Simulation summary

1. Mo3Ta (Pm-3n, No. 223): r2SCAN density 11.81 g/cm³, energy above competing phases 218 meV/atom, cohesive energy 6.11 eV/atom, states at Fermi level 0.76 per eV per atom